DFT results

[r2SCAN+SOC] AgPSe3F6 in C2/m, hole transport: thermopower at 900 K for a doping level of 1e+18 cm⁻³ = 797 uV/K, thermopower at 900 K for a doping level of 1e+19 cm⁻³ = 599 uV/K, thermopower at 900 K for a doping level of 1e+20 cm⁻³ = 401 uV/K, thermopower at 900 K for a doping level of 1e+21 cm⁻³ = 206 uV/K
[DFT-r2SCAN] TaMoW8 in P-1: formation energy from the elements = -0.05 eV/atom
[DFT-r2SCAN] CrIrO4 in Cmmm: Curie temperature T_C = 270 K, T_MF = 356 K, Curie–Weiss θ = 356 K, magnon energy bandwidth = 248 meV
[DFT-r2SCAN] Nb2(PO4)3 in C2/c: width of the hyperbolic region = 0.14 eV, mean imaginary part of the interband dielectric function from 800 to 2500 nm = 1.5
[r2SCAN+rVV10] Tl3TaSe2 in R3m: shear modulus of elasticity = 13 GPa, tensile modulus = 35 GPa
[r2SCAN+rVV10 shifted to the HSE06 gap] C12H14O2S in P-1: refractive index in the long-wavelength limit = 1.78, high-frequency dielectric constant = 3.18, n(589 nm) = 1.83, static electronic birefringence = 0.295, birefringence value (Δn) at λ = 589 nm = 0.346, V_d = 23
[vdW-DF2] Bi4Si3O12 in I-43d: unit cell dimension a = 10.577 Å [lab value: a = 10.294 Å (eulytite)]
[DFT-r2SCAN] AgNO3 in Pbca: formation energy from the elements = -0.30 eV/atom [lab value: formation enthalpy = -123.1 kJ/mol (298 K)]